Within HSE06, As1 P1 Se3 in P3 is found to have a theoretical band gap of 1.36 eV.

NaBe2AlSe4 in I-4 was studied in HSE06, where its theoretical band gap equals 3.32 eV.

zincblende gallium monophosphide in F4̄3m was studied in LAK, where its theoretical band gap equals 2.29 eV. Experiment gives it a band gap of 2.26 eV (approximate).

Within HSE06, F1 Lu1 O4 Y2 in C2/m is found to have a theoretical band gap of 4.96 eV.

Ba2CoH5 in I4mm was studied in HSE06, where its theoretical band gap equals 0.34 eV.

Bi2 Pd1 Zr6 in P6̄2m was studied in r2SCAN, where its theoretical band gap equals 0.00 eV.

Within DD-r2SCANH with spin-orbit coupling, Ag1 La1 O2 in R3̄m is found to have a theoretical band gap of 4.91 eV.

Au1 Rb3 Te1 in P6₃/m was studied in r2SCAN+rVV10, where its theoretical band gap equals 0.00 eV.

Within r2SCAN, Bi2RuOsO8 in P-1 is found to have a theoretical band gap of 0.00 eV.

elpasolite Cs₂NaLuBr₆ was studied in r2SCAN, where its theoretical band gap equals 5.07 eV.

Within HSE06, K2 O3 Pb2 in I2₁3 is found to have a theoretical band gap of 2.26 eV.

Sm4Mn3Sb2O6 in I4/mmm was studied in HSE06 (remark: 4f levels left out), where its theoretical band gap equals 0.00 eV.

Bi2 Ge1 Te4 in R3m was studied in rev-vdW-DF2, where its theoretical band gap equals 0.40 eV. Experiment gives Bi2 Ge1 Te4 (R-3m) a band gap of 0.23 eV.

Br1 I1 Zr1 in P2₁/m was studied in HSEsol, where its theoretical band gap equals 0.97 eV.

Ag1 Cu1 Sb2 in P3̄m1 was studied in r2SCAN, where its theoretical band gap equals 0.00 eV.

Within HSE06, B1 K3 P2 in R3̄m is found to have a theoretical band gap of 2.37 eV.